1. SbAs in No. 198, carriers: electrons: PBEsol, with HSE06's band energies size of the Seebeck coefficient with 10¹⁸ electrons per cm³, by that model 490 μV/K, electrons' density-of-states mass on HSE06's bands 1.89 mₑ